First-principles data

r2SCAN meta-GGA run on Ru₂CrSb (Fm3̄m) finished: energy above hull = 4 meV/atom, cohesive energy = 4.76 eV/atom, states at Fermi level = 0.77 per eV per atom, unenhanced Sommerfeld coefficient = 7.24 mJ/(mol K²), density = 10.44 g/cm³, formation energy with spin-orbit coupling = -0.097 eV/atom
r2SCAN meta-GGA run on Rh₂IrO₆ (Pnnm) finished: energy above hull = 98 meV/atom, cohesive energy = 4.78 eV/atom, states at Fermi level = 0.50 per eV per atom, unenhanced Sommerfeld coefficient = 10.53 mJ/(mol K²), density = 8.43 g/cm³, formation energy with spin-orbit coupling = -0.896 eV/atom
PBEsol+DMFT run on Zr₂RuCo (R3̄m) (remark: not the ground state) finished: electronic heat capacity coefficient γ = 17.952 mJ/(mol K²)
r2SCAN meta-GGA run on BiSc₆S₃ (P2₁/m) finished: energy above hull = 91 meV/atom, cohesive energy = 4.91 eV/atom, states at Fermi level = 0.54 per eV per atom, unenhanced Sommerfeld coefficient = 12.7 mJ/(mol K²), density = 4.59 g/cm³, formation energy with spin-orbit coupling = -1.373 eV/atom
r²SCAN+rVV10 run on Ag₂TeSe₂S (Cc) finished: isochoric heat capacity (50 K) = 75.0 J/(mol K), isochoric heat capacity (100 K) = 114.6 J/(mol K), isochoric heat capacity (200 K) = 138.0 J/(mol K), isochoric heat capacity (298 K) = 144.0 J/(mol K), isochoric heat capacity (600 K) = 148.2 J/(mol K), isochoric heat capacity (1000 K) = 149.4 J/(mol K)
r²SCAN+rVV10 run on CsGdS2 (R-3m) finished: isochoric heat capacity (50 K) = 37.6 J/(mol K), isochoric heat capacity (100 K) = 68.0 J/(mol K), isochoric heat capacity (200 K) = 89.2 J/(mol K), isochoric heat capacity (298 K) = 94.8 J/(mol K), isochoric heat capacity (600 K) = 98.4 J/(mol K), isochoric heat capacity (1000 K) = 99.2 J/(mol K)
r2SCAN meta-GGA run on Y4Co3Ni (Pmm2) finished: energy above hull = 39 meV/atom, cohesive energy = 4.56 eV/atom, states at Fermi level = 0.45 per eV per atom, unenhanced Sommerfeld coefficient = 8.40 mJ/(mol K²), density = 5.93 g/cm³
PET-MAD, harmonic, at constant volume, on a structure that the potential relaxed and DFT didn't run on LaMg₃N₃ (P6₃/mmc) finished: harmonic heat capacity at 298 K by a learned potential = 140.7 J/(mol K)
PBEsol+DMFT run on TaPd (P4/nmm) finished: electronic heat capacity coefficient γ = 2.318 mJ/(mol K²)
r2SCAN meta-GGA run on Sn₅Sb (P6/mmm) finished: energy above hull = 143 meV/atom, cohesive energy = 3.01 eV/atom, states at Fermi level = 0.44 per eV per atom, unenhanced Sommerfeld coefficient = 6.24 mJ/(mol K²), density = 7.08 g/cm³, formation energy with spin-orbit coupling = 0.139 eV/atom
r2SCAN meta-GGA run on La₂Nb₂N₅ (C2/m) finished: energy above hull = 40 meV/atom, cohesive energy = 6.41 eV/atom, states at Fermi level = 0.17 per eV per atom, unenhanced Sommerfeld coefficient = 3.60 mJ/(mol K²), density = 6.73 g/cm³
DFT (PBEsol) run on Y₂PtCu (Fm3̄m) finished: lowest optical phonon at the zone centre (negative if imaginary) = 65.77 cm⁻¹, mean linear thermal expansion coefficient at 300 K = 12.27 10⁻⁶/K, mean Grüneisen parameter at 300 K = 1.838, heat capacity at constant pressure at 300 K = 101.08 J/(mol K), entropy at 298.15 K = 181.40 J/(mol K)
PBEsol+DMFT run on distrontium copper trioxide (Sr2CuO3) (Immm) finished: electronic heat capacity coefficient γ = 2.724 mJ/(mol K²)
r²SCAN+U run on CrGeSbO₆ (P4₂nm) finished: vibrational entropy (50 K) = 3.6 J/(mol K), vibrational entropy (100 K) = 20.7 J/(mol K), vibrational entropy (200 K) = 74.7 J/(mol K), vibrational entropy (298 K) = 128.7 J/(mol K), vibrational entropy (600 K) = 256.5 J/(mol K), vibrational entropy (1000 K) = 363.6 J/(mol K)
r2SCAN meta-GGA run on NbSiO₄ (I4₁/amd) finished: isochoric heat capacity (50 K) = 7.2 J/(mol K), isochoric heat capacity (100 K) = 32.4 J/(mol K), isochoric heat capacity (200 K) = 73.8 J/(mol K), isochoric heat capacity (298 K) = 98.4 J/(mol K), isochoric heat capacity (600 K) = 130.8 J/(mol K), isochoric heat capacity (1000 K) = 142.2 J/(mol K)
r2SCAN meta-GGA run on TbCu₄Al₈ (I4/mmm) finished: energy above hull = 0.0 meV/atom, states at Fermi level = 0.25 per eV per atom, unenhanced Sommerfeld coefficient = 7.7 mJ/(mol K²), density = 5.37 g/cm³
r2SCAN meta-GGA run on LaAuAsO (P4/nmm) finished: energy above hull = 89 meV/atom, cohesive energy = 5.10 eV/atom, states at Fermi level = 0.61 per eV per atom, unenhanced Sommerfeld coefficient = 5.72 mJ/(mol K²), density = 9.08 g/cm³, formation energy with spin-orbit coupling = -1.840 eV/atom
r2SCAN meta-GGA run on Sm₂Fe₁₇H₃ (R3̄m) finished: energy above hull = 126 meV/atom, states at Fermi level = 0.49 per eV per atom, unenhanced Sommerfeld coefficient = 25.3 mJ/(mol K²), density = 7.72 g/cm³, net moment without 4f moments = 43.04 μB per formula unit
PBEsol+DMFT run on TiNb₂MoO₆ (R3), on the lattice of TiV2MoO6 finished: electronic heat capacity coefficient γ = 34.13 mJ/(mol K²)
PBEsol+DMFT run on TiCo4Ir3 (I4/mmm), at 9 GPa finished: electronic heat capacity coefficient γ = 90.24 mJ/(mol K²)
r2SCAN meta-GGA run on Sc₂CuAuC (P4/mmm) finished: energy above hull = 82 meV/atom, cohesive energy = 5.12 eV/atom, states at Fermi level = 0.51 per eV per atom, unenhanced Sommerfeld coefficient = 6.05 mJ/(mol K²), density = 7.68 g/cm³, formation energy with spin-orbit coupling = -0.533 eV/atom
r2SCAN meta-GGA run on Ba6AgAs (P-31c) finished: energy above hull = 55 meV/atom, cohesive energy = 2.68 eV/atom, states at Fermi level = 0.60 per eV per atom, unenhanced Sommerfeld coefficient = 11.36 mJ/(mol K²), density = 3.75 g/cm³
PBEsol+DMFT at 600 K with a fixed double counting run on Hf₂Ni₉Sn (P4/mmm), double counting: fixed, bands: pbesol, kelvin: 600 finished: magnetic ions' share of the states at the poorer edge of the gap by DMFT, taken as 0 if there is no gap or a wide band sets it = 0.00 %, electronic heat capacity coefficient by DMFT = 5 mJ/(mol K²)
r2SCAN meta-GGA run on magnesium wolframate (MgWO4) (P2/c) finished: isochoric heat capacity (50 K) = 14.4 J/(mol K), isochoric heat capacity (100 K) = 40.8 J/(mol K), isochoric heat capacity (200 K) = 83.4 J/(mol K), isochoric heat capacity (298 K) = 107.4 J/(mol K), isochoric heat capacity (600 K) = 135.6 J/(mol K), isochoric heat capacity (1000 K) = 144.0 J/(mol K) [experiment: heat capacity = 109 J/(mol K) (296.01 K)]
r2SCAN meta-GGA run on Pd₂AuZn (I4/mmm) finished: energy above hull = 41 meV/atom, cohesive energy = 3.63 eV/atom, states at Fermi level = 0.24 per eV per atom, unenhanced Sommerfeld coefficient = 2.28 mJ/(mol K²), density = 12.95 g/cm³, formation energy with spin-orbit coupling = -0.363 eV/atom
r2SCAN meta-GGA run on ZrVMn (Amm2) finished: energy above hull = 56 meV/atom, cohesive energy = 4.63 eV/atom, states at Fermi level = 0.97 per eV per atom, unenhanced Sommerfeld coefficient = 6.84 mJ/(mol K²), density = 6.63 g/cm³
r²SCAN+rVV10 run on amorphous Si39La31Zr30 oxide (remark: a learned potential made the glass) finished: vibrational entropy at 300 K = 2.30 k_B per atom, zero-point energy = 77.6 meV/atom
a learned potential, harmonic, on a structure that the potential relaxed and DFT didn't run on Ti₃ON (R3c) finished: ratio of the lowest phonon gap's upper edge to its lower (1 if there is no gap) by a learned potential = 1.19, zero-point energy by a learned potential = 68.7 meV per atom, vibrational entropy at 298 K by a learned potential = 81.5 J/(mol K)
r2SCAN meta-GGA run on Mg₄Ag (I4/mmm) finished: energy above hull = 34 meV/atom, cohesive energy = 2.02 eV/atom, states at Fermi level = 0.31 per eV per atom, unenhanced Sommerfeld coefficient = 3.65 mJ/(mol K²), density = 3.30 g/cm³
r2SCAN meta-GGA run on Zr₂NbRu₅B₂ (P4/mbm) finished: energy above hull = 0.0 meV/atom, cohesive energy = 6.85 eV/atom, states at Fermi level = 0.27 per eV per atom, unenhanced Sommerfeld coefficient = 6.3 mJ/(mol K²), density = 9.65 g/cm³
r2SCAN meta-GGA run on Y₃ZnS₂ (Immm) finished: energy above hull = 30 meV/atom, cohesive energy = 4.91 eV/atom, states at Fermi level = 0.43 per eV per atom, unenhanced Sommerfeld coefficient = 6.06 mJ/(mol K²), density = 4.90 g/cm³
r2SCAN meta-GGA run on Mo₉Se₁₁ (P6₃/m) finished: energy above hull = 52 meV/atom, cohesive energy = 4.49 eV/atom, states at Fermi level = 0.45 per eV per atom, unenhanced Sommerfeld coefficient = 21.0 mJ/(mol K²), density = 5.96 g/cm³